Computed values

tetragonal Pd$_2$InTi (space group P4/mmm)
functional: MACE-MPA-0 (machine-learned potential)
lowest zone-center optical phonon frequency (negative if imaginary): 74.53 cm-1

hexagonal Au$_3$In (space group P6$_3$/mmc)
functional: r2SCAN
Re(ε) at 633 nm: -7.4
imaginary part of the dielectric function at 633 nm: 11

olivine-type Mg$_2$SnSe$_4$
functional: r2SCAN+rVV10
electron DOS effective mass: 0.85 m₀
N$_C$ (300 K): 2e+19 per cm³
energy difference between the first and second conduction bands: 0.06 eV
effective mass of holes: 1.6 m₀
hole density-of-states effective mass: 3.6 m₀
hole effective density of states (Nv) at 300 K: 1.7e+20 per cm³

KSbO3-type La$_3$Ir$_3$O$_{11}$, O 1s core electrons, reference: IrO2, in space group 136
functional: r2SCAN
E$_B$ referred to the Fermi level: 528.93 eV
XPS binding energy shift: -1.07 eV
initial-state component of the XPS chemical shift: -1.29 eV
final-state contribution to the core-level shift: 0.22 eV

Na2Cd(PO4)F (space group Pnma)
functional: r2SCAN
electric field gradient V$_{zz}$ at P: 0.61 ×10²¹ V/m²
EFG asymmetry parameter η at the P site: 0.09
electric field gradient V$_{zz}$ at F: 5.84 ×10²¹ V/m²
EFG asymmetry parameter η at the F site: 0.31

tetragonal La$_2$Ir$_4$ZnSi$_3$ (space group P$\bar{4}$m2)
functional: r2SCAN
ħω_p (intraband, unscreened): 3.67 eV
smallest principal Drude plasma energy ħω_p: 2.85 eV
lowest plasmon energy: 16.18 eV
percentage of solar radiation absorbed by an opaque slab: 46 %
light transmittance τ$_v$ of a 10 nm layer: 22 %
hyperbolic bandwidth: 0.00 eV

Ta2Co3Si (space group P63/mmc)
functional: r2SCAN
formation energy: -0.40 eV atom⁻¹

orthorhombic SrCa$_3$Se$_4$ (space group Cmmm)
functional: r2SCAN+rVV10
formation energy: -2.34 eV atom⁻¹

Co2IrB (space group Pnma)
functional: r2SCAN
incompressibility: 257 GPa

tetragonal Li$_2$EuGeSe$_4$ (space group I$\bar{4}$2m)
functional: r2SCAN shifted to the HSE06 gap
calculated absorption onset relative to the band gap: 0.09 eV
direct absorption onset at α = 10 μm⁻¹: 2.66 eV
direct contribution to the absorption coefficient at 589 nm: 5.4 per μm
ideal solar cell efficiency for a 0.5 μm thick absorber with direct absorption only: 22.6 %

tetragonal Pt$_8$NiPd (space group P4/m), (001) in-plane biaxial strain of +1.6%, no out-of-plane cell relaxation
functional: EAM (force field)
remark: without LO-TO splitting
highest optical phonon frequency at Γ: 181 cm-1

amorphous Ta2O5, interstitial Na, mean over sites
functional: HSE06
remark: this method failed its lab check; a learned potential made the glass; the carrier often lies away from the defect
E(0/+1) - E$_{VBM}$: 4.52 eV
E$_{CBM}$ - E(0/+1): 0.36 eV